Task: estimate the r2SCAN shifted to the HSE06 gap result for Be3EuO4 (space group P-62c, hexagonal).
Answer: computed onset energy in excess of the band gap Eg 0.37 eV, direct optical absorption onset E_onset at 10 μm⁻¹ 2.95 eV, α_direct at λ = 589 nm 0.00 per μm and photovoltaic efficiency limit of a 0.5 μm film from direct optical transitions 7.2 %

Task: estimate the HSE06 result for MoSi2 (space group P4/mmm, tetragonal) (on the lattice of FeSi2).
Answer: electronic DOS in a window of about ±0.2 eV centered on the Fermi energy 0.355 states/eV per atom and avg. Fermi velocity vF 6.065 10⁵ m/s